Q: What does DFT (r2SCAN) give for AlAuY (space group Pnma, no. 62)?
A: The absorption of a small sphere in water (400 to 700 nm) is 22 μm²/μm³ and the absorption of a small sphere in water (700 to 1350 nm) is 6.0 μm²/μm³.

Task: estimate the DFT (r2SCAN) result for Zr2BC (space group Cmcm, no. 63).
Answer: absorption of a small sphere in water (400 to 700 nm) 13 μm²/μm³ and absorption of a small sphere in water (700 to 1350 nm) 6.0 μm²/μm³

Task: estimate the DFT (r2SCAN) result for Au4Mg4Ba (space group P4_2/nmc, no. 137).
Answer: absorption of a small sphere in water (400 to 700 nm) 26 μm²/μm³ and absorption of a small sphere in water (700 to 1350 nm) 4.1 μm²/μm³

Q: What does DFT (r2SCAN) give for Zn2AuY6 (space group Immm, no. 71)?
A: The absorption of a small sphere in water (400 to 700 nm) is 26 μm²/μm³ and the absorption of a small sphere in water (700 to 1350 nm) is 5.2 μm²/μm³.

Task: estimate the DFT (r2SCAN) result for Pt5BaSi2 (space group Immm, no. 71).
Answer: absorption of a small sphere in water (400 to 700 nm) 18 μm²/μm³ and absorption of a small sphere in water (700 to 1350 nm) 5.1 μm²/μm³

Task: estimate the DFT (r2SCAN) result for Ag2Mg2Sr (space group I4/mmm, no. 139).
Answer: absorption of a small sphere in water (400 to 700 nm) 37 μm²/μm³ and absorption of a small sphere in water (700 to 1350 nm) 2.4 μm²/μm³

Task: estimate the DFT (r2SCAN) result for Nb3Mo2 (space group I4/mmm).
Answer: absorption of a small sphere in water (400 to 700 nm) 11 μm²/μm³ and absorption of a small sphere in water (700 to 1350 nm) 4.1 μm²/μm³

Q: What does DFT (r2SCAN) give for Co2TbGe2 (space group I4/mmm, no. 139)?
A: The absorption of a small sphere in water (400 to 700 nm) is 17 μm²/μm³ and the absorption of a small sphere in water (700 to 1350 nm) is 8.3 μm²/μm³.

Task: estimate the DFT (r2SCAN) result for SrY3Ir8 (space group R3m).
Answer: absorption of a small sphere in water (400 to 700 nm) 12 μm²/μm³ and absorption of a small sphere in water (700 to 1350 nm) 2.6 μm²/μm³

Q: What does DFT (r2SCAN) give for AlZnAg2S4 (space group I-4, no. 82)?
A: The absorption of a small sphere in water (400 to 700 nm) is 3.2 μm²/μm³ and the absorption of a small sphere in water (700 to 1350 nm) is 13 μm²/μm³.

Q: What does DFT (r2SCAN) give for SnNi9Sc2 (space group P4/mmm, no. 123)?
A: The absorption of a small sphere in water (400 to 700 nm) is 14 μm²/μm³ and the absorption of a small sphere in water (700 to 1350 nm) is 3.3 μm²/μm³.

Task: estimate the DFT (r2SCAN) result for AlZn2Ag5Ca2 (space group P4/mbm, no. 127).
Answer: absorption of a small sphere in water (400 to 700 nm) 23 μm²/μm³ and absorption of a small sphere in water (700 to 1350 nm) 2.0 μm²/μm³